{"compound": "LaPdSn2", "space_group": "P21/m", "method": "r2SCAN", "quadrupole coupling size (Pd) [MHz]": 24.6, "highest NQR line (Pd) [MHz]": 7.38}
{"compound": "matlockite-type europium(II) fluoride bromide", "method": "r2SCAN", "quadrupole coupling size (Br) [MHz]": 20.9, "highest NQR line (Br) [MHz]": 10.5, "field gradient Vzz (F) [×10²¹ V/m²]": -0.151, "field gradient's asymmetry (F)": 0.00}
{"compound": "HfMg2O4", "space_group": "C2/m", "method": "r2SCAN", "quadrupole coupling size (Hf) [MHz]": 2643, "highest NQR line (Hf) [MHz]": 547}
{"compound": "germanium disulphide", "space_group": "P42/nmc", "method": "r2SCAN+rVV10", "quadrupole coupling size (S) [MHz]": 34.0, "highest NQR line (S) [MHz]": 17.7}
{"compound": "BAsO3", "space_group": "P21/c", "method": "r2SCAN+rVV10", "quadrupole coupling size (As) [MHz]": 211, "highest NQR line (As) [MHz]": 106}
{"compound": "CdCsI4Rb", "space_group": "P21/m", "method": "r2SCAN+rVV10", "quadrupole coupling size (Rb) [MHz]": 7.09, "highest NQR line (Rb) [MHz]": 3.60, "field gradient Vzz (Cd) [×10²¹ V/m²]": -1.28, "field gradient's asymmetry (Cd)": 0.61}
{"compound": "NNi2RuZn", "space_group": "P4/mmm", "method": "r2SCAN", "quadrupole coupling size (Ru) [MHz]": 7.75, "highest NQR line (Ru) [MHz]": 2.33, "field gradient Vzz (Zn) [×10²¹ V/m²]": 4.05, "field gradient's asymmetry (Zn)": 0.00, "quadrupole coupling size (Zn) [MHz]": 12.0, "highest NQR line (Zn) [MHz]": 3.59}
{"compound": "B2F8Ge", "space_group": "C2", "method": "r2SCAN+rVV10", "quadrupole coupling size (B) [MHz]": 0.938, "highest NQR line (B) [MHz]": 0.514}